formula & space group & case & theory & energy relative to the unstrained cell [meV/atom] & uniaxial stress, positive in tension [GPa] \\
\hline
tetragonal Rb2Ca2SbBi & P4mm & +3% uniaxial deformation along [100] & r2SCAN meta-GGA & 3.804 & 0.964 \\